## Li2USe2 (No. 139)
DFT (PBE) results
magnetic moment: 3.71 μB/formula unit